Computed values

According to DFT-HSE06, Ba2ZnNpS5 in Cmc21 has a computed bandgap energy of 2.33 eV.
At the DFT-r2SCAN level, LaCI in C2/m shows a volume of 29.6 Å³/atom.
According to r2SCAN+U and HSE06, Ga2AlVO6 in C2/c has a highest infrared-active longitudinal optical mode frequency of 827 cm⁻¹.
According to r2SCAN+rVV10, AgSb in Cmcm has a stiffness matrix element C11 of 147 GPa, a stiffness matrix element C12 of 40.7 GPa, a stiffness matrix element C13 of 57.1 GPa, a stiffness matrix element C22 of 99.3 GPa, a stiffness matrix element C23 of 59.9 GPa and a stiffness matrix element C33 of 100 GPa.
According to r2SCAN and r2SCAN+rVV10, P-phase copper(I) tetrathiomolybdate (remark: signs depend on the cell's orientation) has a linear EO (Pockels) coefficient r41 of -1.24 pm/V and a linear EO (Pockels) coefficient r63 of -0.58 pm/V.
According to r2SCAN+rVV10, I41/amd ZrSiO4(100) on P3121 Te(10-10) has a work of separation of 0.38 J/m^2, a minimum distance across the interface d_min of 3.08 angstrom and an interfacial dipole energy of 0.80 eV.
According to DFT-r2SCAN, BaCaAg4In2 in R-3m has a shortest Ag–In bond length of 2.83 angstrom, a shortest Ca–Ag bond length of 2.97 angstrom and a shortest Ba–Ag bond length of 3.45 angstrom.
According to r2SCAN+rVV10, Li(110) on Ta2B(101) (CuAl2 structure) has a work of separation of 2.32 J/m^2, a W_ad (capped at 2γ_metal) of 1.10 J/m^2, a θ_c of 0 ° and an interfacial spacing d of 1.72 angstrom.
According to SCAN+rVV10, Mg4IrPtAl2 in P-6m2 has a density of states within about 0.2 eV of the Fermi energy of 0.421 states/eV per atom.
According to DFT-r2SCAN, kesterite Ag2ZnSiS4 ((001) in-plane biaxial strain of -4.5%, no out-of-plane cell relaxation) has an energy difference ΔE with respect to the unstrained lattice of 46.00 meV atom⁻¹ and a half-trace of the in-plane stress tensor (compression negative) of -8.682 GPa.
According to DFT-r2SCAN, a vanadium-for-Ti substitution (13-fold site) in Ti4Rh3Co in P4/mmm (1/16 substitution) has a cell length a of 2.965 angstrom, a length of lattice vector c of 13.03 angstrom, a doped-site bond distance d_avg, averaged over the 13 nearest neighbours of 2.751 angstrom and a change in cell volume per atom of -0.417 %.
At the HSE06 fit to orders, Monte Carlo level, Li3MnO2F2 in Cc (transition: Néel) shows a T_N (HSE06, fit to magnetic configurations) of 131 K.
At the BEEF-vdW level, La4IrO7 in C2/m (uniaxial strain ε = -3% along [010]) shows a density of states within about 0.4 eV of the Fermi energy of 0.141 states/eV per atom.
According to DFT-r2SCAN, CaZr2Zn6 in P6/mmm (remark: metallic, and in good metals electrons carry most of the heat) has a bulk/shear modulus ratio of 1.54, a speed of sound (longitudinal) of 5.11 km/s, a transverse sound velocity of 3.01 km/s, a mean sound velocity v_m of 3.34 km/s, a Debye temperature T_D of 380 K and a minimum lattice thermal conductivity κ_min of 0.91 W m⁻¹ K⁻¹.
At the DFT-PBEsol level, ordered Si1.5Ge0.5C3 in Cm (+0.75% biaxial strain parallel to (100)) shows a softest optical mode frequency at q = 0 (negative if unstable) of 157.6 cm⁻¹.
According to DFT-r2SCAN, Zr3AlC in Cmcm has a bulk modulus of 134 GPa.